Calculated properties

Calculations on RbGdS2 [R-3m, no. 166] with r²SCAN+rVV10 yield a shear modulus of 29.1 GPa, a Young's modulus of 72.3 GPa, a Poisson ratio of 0.24, a density of 4.62 g/cm³, a hydrostatic bulk modulus of 47.2 GPa and a universal anisotropy index of 0.59.